DFT results

compound & symmetry & functional & result \\
\hline
SrCa$_3$O$_4$ & Pm$\bar{3}$m, No. 221 & r2SCAN, quasi-harmonic to first order & α$_V$/3 at 300 K (r2SCAN) 13.11 ppm/K; average linear thermal expansion coefficient from 300 to 1000 K calculated with r2SCAN 14.3 ppm/K; mode-averaged Grüneisen parameter at 300 K calculated with the r²SCAN functional 1.73; isochoric temperature derivative of pressure at 300 K from r2SCAN 4.18 MPa/K \\
La$_2$Hf$_2$O$_7$ pyrochlore & - & r²SCAN & dE_g/dP 17.1 meV/GPa; calculated hydrostatic deformation potential of the gap (dE_g/dlnV) -3.00 eV; calculated dE_g^dir/d ln V -3.72 eV; inverse volume compressibility 176 GPa \\
PbZrO$_4$ & I4$_1$md, No. 109 & r2SCAN + SOC & Seebeck coefficient at zero doping and 900 K with 1/τ(E) ∝ DOS(E) -760 μV/K \\
SrCo$_2$N$_2$ & Ibam, No. 72 & r²SCAN & first-neighbor distance r(Co–N) 1.76 angstrom; first-neighbor distance r(Sr–N) 2.78 angstrom \\